{"formula": "O₃PdZn", "sg": "C2/m", "xc": "r2SCAN+rVV10", "net magnetic moment [μB per formula unit]": 0.00}
{"formula": "LaS (lanthanum monosulfide)", "sg": "P6₃/mmc", "xc": "r2SCAN", "net magnetic moment [μB per formula unit]": 0.00}
{"formula": "C₅ScTa₄", "sg": "I4/m", "xc": "r2SCAN", "net magnetic moment [μB per formula unit]": 0.00}
{"formula": "Li₃Mn₄NiO₈", "sg": "C2/m", "xc": "r2SCAN", "remark": "another spin order may be lower", "net magnetic moment [μB per formula unit]": 3.01}
{"formula": "MnRuSn₄", "sg": "I422", "xc": "r2SCAN", "remark": "the magnetic order is undecided", "net magnetic moment [μB per formula unit]": 0.00}
{"formula": "SrCuFeO3", "sg": "Cmce", "xc": "r2SCAN+U", "net magnetic moment [μB per formula unit]": 0.00}
{"formula": "Cr3Al2B", "sg": "P4132", "xc": "PBE", "net magnetic moment [μB per formula unit]": 0.35}
{"formula": "Co3In2Sn2", "sg": "Immm", "xc": "r2SCAN", "net magnetic moment [μB per formula unit]": 1.90}
{"formula": "Hf₂N₃Nb₃O₉Ti", "sg": "P2₁", "xc": "HSEsol", "net magnetic moment [μB per formula unit]": 0.00}
{"formula": "CoFe₄Ti", "sg": "F4̄3m", "xc": "vdW-DF2", "remark": "doubtful; another spin order may be lower", "net magnetic moment [μB per formula unit]": 8.09}
{"formula": "perovskite F₃RbV", "xc": "PBE", "net magnetic moment [μB per formula unit]": 0.00}
{"formula": "Au₄Cs₆H₁₈Pd", "sg": "I4/mmm", "xc": "r2SCAN+rVV10", "net magnetic moment [μB per formula unit]": 0.00}